Calculated properties

Compound; Space group; Case; Method; Result
CuSr₂O₂F₂; I4/mmm; -; r2SCAN shifted to the HSE06 gap; "refractive index at long wavelengths 1.89; electronic permittivity 3.57; refractive index at 589 nm 1.98; birefringence at long wavelengths 0.330; birefringence at 589 nm 0.442; Abbe number 11"
silicon monotelluride (SiTe); -; gallium replacing silicon in a sheet, 1 of 18 replaced; PET-OMAD-S (machine-learned potential); substitution energy -0.6 eV